We ran SevenNet-0 (machine-learned potential) on Ba2Ag5SbSe5S (Cm, No. 8) and found that its lowest optical-branch frequency at the BZ center (negative for an imaginary mode) is -105.8 cm^-1.
We ran r2SCAN+D4 on Ga3AlN3Sb (Cm) (-1.2% biaxial strain in the (001) plane) and found that its density of states within about 0.2 eV of the Fermi energy is 0.034 states/eV per atom, its strain energy is 2.340 meV per atom and its mean in-plane normal stress in the tension-positive convention is -2.198 GPa.
We ran r²SCAN on Y3ONTe2 (Pnma) and found that its hull distance is 0.0 meV per atom, its cohesive energy is 5.84 eV atom⁻¹, its density ρ is 5.60 g/cm^3 and its heat of formation with spin-orbit effects included is -2.332 eV atom⁻¹.
When Cmcm TaB(001) on I-42m Ag2ZnSnS4(103) is calculated with r2SCAN+rVV10, the shortest film–substrate distance is 1.88 angstrom and the interfacial dipole energy is -2.03 eV.
When germanium substituting for arsenic (Ge_As) in Mg2Si2As3P (C2, No. 5) is calculated with r2SCAN, against HSE06's band edges, the depth of the donor charge transition level from the CBM is 1.76 eV, the E_A − E_V is 0.98 eV, the energy separation between the deepest defect level and the nearest band edge is 0.86 eV, the defect-related photoluminescence (PL) peak energy is 0.77 eV and the classical energy barrier to non-radiative capture at the defect is 0.72 eV.
We ran HSE on a (010) film of RuIrCo3 (about 7 Å thick (on the ordered crystal's own axes), with Ni for the outermost Co) and found that its magnetic moment per atom is 1.47 μ_B/atom.
When SrCaAs2O7 (P-1, No. 2) is calculated with r²SCAN, the hole effective mass at 25° from [011] is 7.8 m_e, the hole effective mass at 10° from [11−1] is 28 m_e and the hole effective mass at 19° from [101] is 38 m_e.
We ran r²SCAN on Ir5BeGa4 (P4/mmm, No. 123) and found that its formation energy is -0.48 eV atom⁻¹.